{"compound": "orthorhombic Ca3O(CO4)", "space_group": "Pnma", "system": "(011) facet", "method": "r2SCAN", "surface energy [J/m2]": 0.79}
{"compound": "(100)-oriented orthorhombic intermetallic ZrNi2RuBe2 surface", "space_group": "Cmmm", "system": "spin-unpolarized", "method": "r2SCAN", "surface energy [J/m2]": 2.49}
{"compound": "GdAl2Si2", "space_group": "P-3m1", "system": "(11-20) surface, 8.3 Å film", "method": "HSE06", "remark": "doubtful: it includes the strain energy of another functional's geometry", "surface energy [J/m2]": 1.18}
{"compound": "(110)-oriented orthorhombic Cu2SiO3 surface", "space_group": "Cmc2_1", "system": "slab thickness = 4.7 Å", "method": "PBEsol", "surface energy [J/m2]": 0.51}
{"compound": "(10-11)-oriented rhombohedral intermetallic Ag2Cu5 surface", "space_group": "R-3m", "system": "slab thickness = 11.5 Å", "method": "vdW-DF-cx", "remark": "doubtful: it includes the strain energy of another functional's geometry", "surface energy [J/m2]": 1.58}
{"compound": "(10-11)-oriented hexagonal intermetallic ScZrTc4 surface", "space_group": "P6_3mc", "method": "r2SCAN", "surface energy [J/m2]": 2.59}
{"compound": "RbNaTiO3", "space_group": "C2/c", "system": "(101) surface, ending in O over RbNaTiO", "method": "r2SCAN", "surface energy [J/m2]": 0.69}
{"compound": "(111)-oriented CsCl-type LaIn surface", "system": "terminated by half a plane of In, with La beneath", "method": "r2SCAN", "surface energy [J/m2]": 0.91}
{"compound": "(101)-oriented L10 PdAg surface", "space_group": "P4/mmm", "method": "r2SCAN", "surface energy [J/m2]": 1.20}
{"compound": "(10-11)-oriented rhombohedral KBa3CaB3N6 surface", "space_group": "R-3m", "method": "r2SCAN", "surface energy [J/m2]": 0.91}
{"compound": "monoclinic hafnium niobium vanadium nitride (Hf2NbVN4)", "space_group": "Cm", "system": "(010) facet, slab thickness = 6.2 Å", "method": "PET-OMat-S (machine-learned potential)", "surface energy [J/m2]": 2.27}
{"compound": "(010)-oriented orthorhombic GeSiB6 surface", "space_group": "Imma", "method": "r2SCAN", "remark": "may be polar", "surface energy [J/m2]": 1.93}
{"compound": "orthorhombic cadmium beryllium telluride (CdBeTe2)", "space_group": "Pna2_1", "system": "(100) facet", "method": "r2SCAN+rVV10", "surface energy [J/m2]": 0.41}
{"compound": "Pr2Ir3Al9", "space_group": "Cmcm", "system": "(310) surface", "method": "r2SCAN", "surface energy [J/m2]": 1.61}
{"compound": "(201)-oriented monoclinic intermetallic TaPdPt2 surface", "space_group": "P2_1/m", "method": "r2SCAN", "surface energy [J/m2]": 2.27}
{"compound": "(001)-oriented monoclinic BaCoTeO6 surface", "space_group": "C2", "system": "terminated by half a plane of Ba, with 3 O beneath", "method": "r2SCAN+U", "surface energy [J/m2]": 0.90}